Simulation summary

Al4NAs2P (R3m) | hybrid DFT (HSE06) | volume of the unit cell (hexagonal axes): 453.7 Å³ | number of formula units Z: 3
GaBe4Cu3Ni2 (P4/mmm) | DFT (r2SCAN) | volume of the unit cell (Z = 1): 99.40 Å³
PdBaO3 (C2/m) | MACE-MPA-0 (machine-learned potential) | volume of the unit cell (20 atoms): 312.9 Å³ | volume per atom: 15.64 Å³
FeSi-type rhenium monosilicide | r2SCAN+D4 | volume of the unit cell (8 atoms): 107.7 Å³
InRh4NbMg2 (P4/mmm) | PET-OMat-S (machine-learned potential) | volume of the unit cell: 126.7 Å³ | number of atoms in the cell: 8 | volume per atom: 15.83 Å³
Ir3RuO8 (Immm) | vdW-DF | volume of the unit cell (Z = 2): 268.4 Å³
Hg4Cd2Se3Te3 (P3m1) | DFT (LDA) | volume of the unit cell: 368.7 Å³ | number of formula units Z: 1 | volume per atom: 30.72 Å³
Ag4NiF7 (P-1) | r2SCAN+U | volume of the unit cell (Z = 1): 160.9 Å³
Cu3Mg2Ge (P63/mmc) | DFT (r2SCAN) | volume of the unit cell: 173.8 Å³ | number of formula units Z: 2 | volume per atom: 14.48 Å³
PH4Cl (F-43m) | r2SCAN+D4 | volume of the unit cell (24 atoms): 360.7 Å³ | volume per atom: 15.03 Å³
Al2SiO5 (Cmcm) | SevenNet-l3i5 (machine-learned potential) | volume of the unit cell (32 atoms): 303.5 Å³
Ir3TeBr7 (Cm) | r2SCAN+rVV10 | volume of the unit cell (22 atoms): 579.0 Å³
B2NP (P3m1) | DFT (r2SCAN) | volume of the unit cell (Z = 1): 35.14 Å³ | volume per atom: 8.786 Å³
CuS (P63mc) | PET-MAD-S 1.6 (machine-learned potential) | volume of the unit cell: 138.1 Å³ | number of atoms in the cell: 8
NbPdSi (Pnma) | DFT (r2SCAN) | volume of the unit cell: 180.7 Å³ | number of atoms in the cell: 12 | volume per atom: 15.06 Å³
Cu2NiCo (P4/mmm) | hybrid DFT (HSE06) | volume of the unit cell (Z = 1): 48.22 Å³
ZnFe2Ti3 (P4/mmm) | hybrid DFT (HSE06) | volume of the unit cell (Z = 1): 80.77 Å³
Al2GeSiO7 (Cm) | DFT-PBEsol | volume of the unit cell (Z = 2): 231.1 Å³
Pm15ScSe8O48 (P1) | DFT (r2SCAN) | volume of the unit cell: 926.6 Å³ | number of atoms in the cell: 72
CrTa4NbB6 (P2/m) | r2SCAN+rVV10 | volume of the unit cell (12 atoms): 138.1 Å³ | volume per atom: 11.51 Å³
MoNaSbO5 (P21/c) | DFT (r2SCAN) | volume of the unit cell: 513.6 Å³ | number of atoms in the cell: 32
ZnGa (Fmm2) | DFT-PBE | volume of the unit cell: 145.0 Å³ | number of atoms in the cell: 8
Ca2HfZrO6 (P4/mmm) | DFT-PBEsol | volume of the unit cell: 136.4 Å³ | number of formula units Z: 1 | volume per atom: 13.64 Å³
Ca3SiTe (P-6m2) | DFT (r2SCAN) | volume of the unit cell: 151.3 Å³ | number of formula units Z: 1 | volume per atom: 30.27 Å³